First-principles data

crystal, space group, case, method, remark, result
AgGaGe2Se6, Cc, -, r2SCAN+rVV10, -, shear modulus G 14 GPa; E-modulus 37 GPa
AgBi2InS5, Cmc21, -, HSE06 with spin–orbit coupling, -, Seebeck coefficient α at 900 K without doping -241 μV/K
As8Te9, R-3m, -, HSE06 with spin–orbit coupling, -, intrinsic a-axis conductivity per unit relaxation time (σa/τ) at T = 300 K 4.7 ×10¹⁸ per Ω m s; intrinsic a-axis conductivity per unit relaxation time (σa/τ) at T = 600 K 7.0 ×10¹⁸ per Ω m s; intrinsic a-axis conductivity per unit relaxation time (σa/τ) at T = 900 K 10 ×10¹⁸ per Ω m s
ordered Mg0.75Zn0.25Se, R-3m, -, PBEsol, -, θD from the mean sound velocity 358.8 K
SrPd2PtAs, P4/nmm, -, r2SCAN, -, absorptive part of the interband relative permittivity at 0.5 eV 42; absorptive part of the interband relative permittivity at 0.75 eV 39; absorptive part of the interband relative permittivity at 1 eV 22; absorptive part of the interband relative permittivity at 1.25 eV 22; absorptive part of the interband relative permittivity at 1.5 eV 21; absorptive part of the interband relative permittivity at 2 eV 16
RaCoTeO6, C2, -, r2SCAN+U, -, mean atomic spin moment of cobalt including its induced spin density 1 Bohr magnetons
La2Ir4CuSi3, P-4m2, "neutral Si vacancy (5-fold site), 30-atom cell, from the pure elements", HSE06, doubtful: it includes the strain energy of another functional's geometry, ΔEf 3.99 eV
Zn4B6O12Se, I-43m, -, r2SCAN, -, "bulk modulus divided by modulus of rigidity 2.14; longitudinal elastic wave velocity (vl) 8.40 km s⁻¹; sound velocity vT (shear mode) 4.51 km s⁻¹; mean acoustic wave velocity 5.03 km s⁻¹; T_Debye 700 K; κL,min 2.1 W/(m K)"
Zr2Ni6Ga, P-3m1, -, r2SCAN, -, absorptive part of the interband relative permittivity at 3 eV 15; absorptive part of the interband relative permittivity at 5 eV 8.2
NaCl-type TmP, -, -, r2SCAN, -, σ_abs/V for a small spherical nanoparticle in water at λ = 400–700 nm 12 μm²/μm³; σ_abs/V for a small spherical nanoparticle in water at λ = 700–1350 nm 4.0 μm²/μm³
CaMgSnO4, Imma, -, r2SCAN, -, mean Bader basin volume V_Bader of Ca 13.3 Å³; mean Bader basin volume V_Bader of Mg 4.9 Å³; mean Bader basin volume V_Bader of Sn 10.2 Å³; mean Bader basin volume V_Bader of O 15.8 Å³
Pd4Pt4Zn, I4/mmm, -, r2SCAN, -, Pd 4d orbital occupancy per atom 9.3; band center ε_4d − EF of occupied Pd states -2.78 eV; Pt 5d orbital occupancy per atom 9.0; band center ε_5d − EF of occupied Pt states -3.11 eV; Zn 3d orbital occupancy per atom 10; band center ε_3d − EF of occupied Zn states -7.12 eV